Simulation summary

SnGeSi$_{4}$ (space group P3m1, No. 156) / PET-MAD-S 1.6 (machine-learned potential) / unit cell volume (Z = 1) 137.0 Å³ / volume per atom 22.83 Å³
LaCu$_{2}$Ge$_{2}$ (space group I4/mmm, No. 139) / PET-OMat-S (machine-learned potential) / unit cell volume 182.9 Å³ / number of formula units Z 2 / volume per atom 18.29 Å³
Nb$_{2}$MoAl (space group Pm-3m, No. 221) / r²SCAN / unit cell volume 270.3 Å³ / number of atoms in the cell 16
Ru2Co5Ni (space group I4/mmm) / HSE06 (remark: doubtful: the cell isn't fully relaxed) / unit cell volume (Z = 2) 202.3 Å³
Cs4RuO4 (space group I4/m) / HSE06 (remark: not the ground state) / unit cell volume 453.0 Å³ / number of atoms in the cell 18
La$_{2}$Au$_{3}$Sb (space group Pmm2, No. 25) / PBEsol / unit cell volume 146.0 Å³ / number of formula units Z 1
Cu$_{2}$GaBS$_{4}$ (space group I-42m, No. 121) / r²SCAN / unit cell volume 259.4 Å³ / number of atoms in the cell 16
NaMg$_{2}$Ta$_{3}$O$_{10}$ (space group P4/mmm, No. 123) / SevenNet-l3i5+D3(BJ) (machine-learned potential) / unit cell volume 224.4 Å³ / number of formula units Z 1 / volume per atom 14.02 Å³
LiBaSrO$_{6}$At (space group F-43m, No. 216) / r²SCAN / unit cell volume 551.1 Å³ / number of atoms in the cell 40
Mo$_{3}$NbO$_{8}$ (space group P2/m, No. 10) / PBE / unit cell volume 141.2 Å³ / number of atoms in the cell 12 / volume per atom 11.76 Å³
Au3Ag7 (space group C2/m) / EAM (force field) / unit cell volume (20 atoms) 336.1 Å³
YTa$_{3}$O$_{6}$ (space group C2/m, No. 12) / r²SCAN / unit cell volume 257.2 Å³ / number of formula units Z 2
BeS2O7 (space group P-421m) / r²SCAN+rVV10 / unit cell volume 232.8 Å³ / number of atoms in the cell 20 / volume per atom 11.64 Å³
Si$_{4}$C (space group C2/m, No. 12) / PET-OMAD-S (machine-learned potential) / unit cell volume 321.2 Å³ / number of formula units Z 4
CaHfF6 (space group P-31c) / r²SCAN / unit cell volume (Z = 2) 258.6 Å³
Cs$_{3}$KNa$_{2}$P$_{3}$H$_{3}$ (space group R3, No. 146) / r²SCAN / unit cell volume (hexagonal axes, Z = 3) 1044 Å³